compound & space group & theory & result \\
\hline
CsNiBr3 & P63/mmc & r2SCAN+U+rVV10 & max. atomic moment 1.63 μ_B; saturation magnetisation μ_0M_s 0.00 T; energy gain of the FM state over the most stable alternative spin configuration -6 meV per magnetic atom \\
CaTi$_{5}$Pd$_{2}$ & P4/mmm, no. 123 & r2SCAN & max. atomic moment 1.11 μ_B; saturation magnetisation μ_0M_s 0.00 T; unsigned degree of spin polarisation at E$_{F}$ 0.0 %; energy gain of the FM state over the most stable alternative spin configuration -50 meV per magnetic atom \\
K$_{2}$CoMnS$_{4}$ & P2/m, no. 10 & r2SCAN & max. atomic moment 3.71 μ_B; saturation magnetisation μ_0M_s 0.00 T; unsigned degree of spin polarisation at E$_{F}$ 0.0 %; energy gain of the FM state over the most stable alternative spin configuration -35 meV per magnetic atom \\
Cr(OH)F$_{2}$·H$_{2}$O & Cmc2$_{1}$, no. 36 & r2SCAN+U+rVV10 & max. atomic moment 2.41 μ_B; saturation magnetisation μ_0M_s 0.00 T; energy gain of the FM state over the most stable alternative spin configuration -19 meV per magnetic atom \\